Simulation summary

Compound & Space group & Method & Result \\
\hline
Th$_2$N$_2$Te & #139 & r2SCAN & conventional cell volume 221.8 Å³; number of atoms in the cell 10; volume per atom 22.18 Å³ \\
potassium iron aluminum hydride KFeAlH$_6$ & #5 & r2SCAN & unit cell volume 186.3 Å³; number of formula units Z 2 \\